DFT results

According to r2SCAN meta-GGA, LaRh<sub>3</sub>Ga<sub>2</sub> [P6/mmm, no. 191] has a cell volume (6 atoms) of 104.9 Å³.

At the r2SCAN+rVV10 level, NaTlSb<sub>4</sub> [C2, no. 5] shows a cell volume (12 atoms) of 379.8 Å³ and a volume per atom of 31.65 Å³.

According to r2SCAN meta-GGA, MAX-phase V<sub>2</sub>GaC has a cell volume (8 atoms) of 94.16 Å³.

At the r2SCAN+U level, Y<sub>2</sub>CrTaO<sub>7</sub> [Imma, no. 74] shows a cell volume (44 atoms) of 529.8 Å³.

At the DFT (PBEsol) level, NaCl [R3m] shows a cell volume (hexagonal axes, Z = 12) of 703.1 Å³ and a volume per atom of 29.29 Å³.

At the PBE+D3(BJ) level, ordered Hg<sub>0.5</sub>Zn<sub>0.5</sub>S<sub>0.5</sub>Se<sub>0.5</sub> [R3m, no. 160] shows a cell volume (hexagonal axes, 12 atoms) of 289.6 Å³.

According to HSE06 hybrid DFT, CaGe<sub>4</sub>O<sub>9</sub> [P321, no. 150] has a cell volume of 517.4 Å³ and a number of formula units Z of 3.

At the r2SCAN+D3(BJ) level, CuGaSTe [P-3m1, no. 164] shows a cell volume (Z = 2) of 183.5 Å³.

At the vdW-DF-cx level, ordered CaInI<sub>2.5</sub>Cl<sub>0.5</sub> [Amm2, no. 38] shows a cell volume (20 atoms) of 730.2 Å³ and a volume per atom of 36.51 Å³.

According to r2SCAN+rVV10, Rb<sub>2</sub>OsO<sub>2</sub>Cl<sub>4</sub> [I4/mmm, no. 139] has a cell volume (18 atoms) of 442.1 Å³ and a volume per atom of 24.56 Å³.

At the MACE-MPA-0 (machine-learned potential) level, RhCu [Cmmm, no. 65] shows a cell volume (Z = 2) of 53.99 Å³.

At the r2SCAN meta-GGA level, Ge2Sn2STe3 [Pmmm] shows a cell volume (8 atoms) of 220.9 Å³.

At the LAK level, RuNiZnGa [F-43m] shows a cell volume (16 atoms) of 211.8 Å³.

According to r2SCAN meta-GGA, Hf<sub>8</sub>Cr [I4/mmm, no. 139] has a cell volume (18 atoms) of 379.3 Å³.

According to HSE03, CaAuC2 [Amm2] has a cell volume (8 atoms) of 122.1 Å³.

At the MACE-MPA-0+D3(BJ) (machine-learned potential) level, Ag5F3I2 [Immm] shows a cell volume (Z = 2) of 387.1 Å³.

At the r2SCAN meta-GGA level, Heusler NbCo<sub>2</sub>Ga shows a cell volume of 207.9 Å³ and a number of atoms in the cell of 16.

According to r2SCAN+rVV10, K<sub>5</sub>BiCl<sub>8</sub> [I-4, no. 82] has a cell volume of 747.6 Å³ and a number of atoms in the cell of 28.

According to SOGGA, Ta3Au2 [I4/mmm] has a cell volume (Z = 2) of 170.8 Å³ and a volume per atom of 17.08 Å³.

At the PET-MAD-S 1.6 (machine-learned potential) level, In3GaAs4 [Amm2] shows a cell volume (16 atoms) of 454.6 Å³.

At the PET-OMat-S+D3(BJ) (machine-learned potential) level, BaSrBiInS5 [Cmc21] shows a cell volume of 928.9 Å³, a number of atoms in the cell of 36 and a volume per atom of 25.80 Å³.

According to DFT (PBE), cubic lead zirconate [Pm-3m, no. 221] has a cell volume of 72.89 Å³, a number of atoms in the cell of 5 and a volume per atom of 14.58 Å³.

According to r2SCAN+rVV10, Mo<sub>2</sub>TiTe<sub>6</sub> [R-3, no. 148] has a cell volume (hexagonal axes, 27 atoms) of 709.3 Å³.

According to r2SCAN meta-GGA, Fr<sub>2</sub>Li<sub>3</sub>I<sub>2</sub>Br<sub>3</sub> [C2/m, no. 12] has a cell volume (Z = 2) of 713.9 Å³.